Calculated properties

We ran PBEsol on Pd3Se5W (R3) and found that its unit cell volume (hexagonal axes, Z = 3) is 494.3 Å³.
We ran PBEsol on Cs4Ag2PAs (Amm2) and found that its unit cell volume (16 atoms) is 547.8 Å³.
When GaHRbSb (P3m1) is calculated with PBEsol, the unit cell volume is 102.1 Å³ and the number of atoms in the cell is 4.
When ordered Cs0.5Na0.5GeBr3 (Pm) is calculated with r2SCAN, the unit cell volume is 355.1 Å³ and the number of atoms in the cell is 10.
When ScPdCu3Ni (R3m) is calculated with r2SCAN, the unit cell volume (hexagonal axes, Z = 3) is 238.2 Å³.
We ran PBE on zinc tin nitride (R3m) and found that its unit cell volume (hexagonal axes, Z = 3) is 168.9 Å³ and its volume per atom is 14.08 Å³.
We ran r2SCAN on AlPtRhRu (F-43m) and found that its unit cell volume (16 atoms) is 229.6 Å³.
We ran r2SCAN on AlAuZr (F-43m) and found that its unit cell volume (Z = 4) is 249.1 Å³.